First-principles data

Crystal, Symmetry, Theory, Average linear CTE at 1000 K [ppm/°C]
YNiIn2, Cmcm, r2SCAN, 14.0